monoclinic Ag5LaBa2S6 in C2/m / r2SCAN with HSE06 band edges / n-type Fermi-level limit below the conduction band edge 0.77 eV